Simulation summary

With r2SCAN, we obtain for Dy2Co2Al (space group Immm, no. 71) a ΔE_f of -0.30 eV per atom.